NbNiB3 (Cmcm); r2SCAN; first-stage gravimetric Cu uptake capacity: 103.6 %
Co3Si5P (P-3m1); r2SCAN; first-stage gravimetric Cu uptake capacity: 170.3 %